Q: What does r2SCAN give for orthorhombic ReRu2OsIr4 in Amm2, #38?
A: The volume of the conventional unit cell (Z = 2) is 224.2 Å³.

Q: What does r2SCAN+rVV10 give for rhombohedral CoO(OH) (cobalt oxyhydroxide) in R3m, #160?
A: The volume of the conventional unit cell (hexagonal axes) is 91.20 Å³ and the number of formula units Z is 3.

Task: estimate the LDA result for hexagonal BaAuAs in P-6m2, #187.
Answer: volume of the conventional unit cell 78.31 Å³ and number of formula units Z 1

Q: What does r2SCAN+rVV10 give for trigonal Fr2SeO3 in P-3m1, #164?
A: The volume of the conventional unit cell (12 atoms) is 308.4 Å³.